DFT results

At the r²SCAN+U level, FeIrF6 [R-3] shows a conventional cell volume (hexagonal axes, Z = 3) of 295.4 Å³.

According to MACE-MPA-0 (machine-learned potential), VTiC [P3m1, no. 156] has a conventional cell volume of 35.80 Å³ and a number of atoms in the cell of 3.

According to DFT-r2SCAN, Pb2Hf5C3 [I4/mmm, no. 139] has a conventional cell volume (20 atoms) of 360.8 Å³.

According to DFT-r2SCAN, Au5Nb [Cmmm, no. 65] has a conventional cell volume (Z = 2) of 211.7 Å³.

According to rev-vdW-DF2, NbW2S3Se3 [P3m1] has a conventional cell volume (Z = 1) of 176.2 Å³ and a volume per atom of 19.58 Å³.

At the PBE+U level, PdEuGe2 [Immm, no. 71] shows a conventional cell volume of 682.2 Å³ and a number of atoms in the cell of 32.

At the r²SCAN+U level, V2LiO5 [Cmc21, no. 36] shows a conventional cell volume (Z = 4) of 400.3 Å³.

According to r²SCAN+rVV10, VNb2ScB4 [Pm, no. 6] has a conventional cell volume of 88.75 Å³ and a number of atoms in the cell of 8.